Simulation summary

Crystal & Space group & System & Method & Remark & Result \\
\hline
Pd3Te2(010) on a HgCdTe2(100) [zincblende (110)] substrate & - & - & r2SCAN+rVV10 & this method failed a lab check: work of separation & separation work 0.861 J m⁻² \\
Ca3Pt2Zn2As4 & P-3m1 & - & r²SCAN & - & interband imaginary permittivity ε″ at 3 eV 12; interband imaginary permittivity ε″ at 5 eV 7.5 \\
TaV5W6 & Immm & - & r²SCAN & - & reflectivity for light of wavelength 450 nm 55 %; reflectivity for light of wavelength 550 nm 56 %; reflectivity for light of wavelength 633 nm 57 %; reflectivity for light of wavelength 650 nm 57 % \\
Ca2Cu3AlGe4 & P-4m2 & - & r²SCAN & - & bulk modulus K 85 GPa \\
Ag2PdIrF8 & P-1 & - & r²SCAN & - & fluorine 2p occupation number per atom 5.6; DOS-weighted average of E − E_VBM over occupied F 2p states -4.97 eV \\
CaCoP2O7 & P-1 & at 300 K & r2SCAN+U & - & phonon frequency below which 50% of the heat is carried 74 cm^-1; phonon frequency below which 90% of the heat is carried 302 cm^-1 \\
HoMgNi & P-62m & (10-10) surface, no spin & GGA-PBEsol & - & surface energy 1.14 J m⁻² \\
B3AsP2 & Cmc21 & - & HSE & - & computed energy gap 1.81 eV \\
AgAuTeS3 & P21/m & at 300 K & r²SCAN & - & median speed of the phonons responsible for heat conduction along the easiest heat-flow direction 1.4 km/s; median heat-carrier lifetime in the most thermally conductive direction 32 ps \\
Ba2ZnNpO6 & Fm-3m & - & r2SCAN shifted to the HSE06 gap & - & photon energy at which the direct absorption coefficient reaches 10 μm⁻¹ 4.44 eV; direct-transition absorption coefficient α(589 nm) 0.00 per μm; theoretical maximum power conversion efficiency of a 0.5 μm thick solar cell from direct absorption 0.0 % \\
Sc6CBi2 & Fm-3m & - & r²SCAN & metallic, and in good metals electrons carry most of the heat & bulk-to-shear modulus ratio 2.27; speed of sound (longitudinal) 4.42 km/s; transverse wave speed cT 2.33 km/s; vm 2.60 km/s; Debye temperature θD 280 K; κL,min 0.66 W m-1 K-1 \\
Hg2TeS & P-4m2 & - & r2SCAN+rVV10 & - & interband imaginary permittivity ε″ at 3 eV 7.3; interband imaginary permittivity ε″ at 5 eV 9.6 \\
MgFe2Pt9 & P4/mmm & - & r²SCAN & - & density of states at the Fermi energy including spin-orbit interaction 0.77 per eV per atom; E_coh (SOC) 5.16 eV per atom \\
IrCo3 & Imm2 & - & HSE12s & - & near-Fermi-level density of states (DOS, window half-width ≈ 0.4 eV) 0.355 states/eV per atom; spin polarisation in the vicinity of the Fermi level -33.46 %; maximum local spin moment 2.335 Bohr magnetons \\
Bi4GeTe7 & P-3m1 & - & r2SCAN+rVV10 & - & pressure shift rate of the highest-frequency vibrational mode 3.2 cm-1/GPa; mode gamma of the highest-energy phonon 0.60; minimum phonon Gruneisen parameter with a low-frequency cutoff of 50 cm-1 0.2; bulk modulus B 29 GPa \\
SiH3I & P21/c & - & r2SCAN+rVV10 & - & C44 4.1 GPa; C55 4.1 GPa; C66 4.7 GPa; C15 0.6 GPa; C25 -1.0 GPa; C35 2.1 GPa \\